Formula, Method, Cell volume V (28 atoms) [Å³]
tetragonal spinel copper chromite, r2SCAN+U, 285.3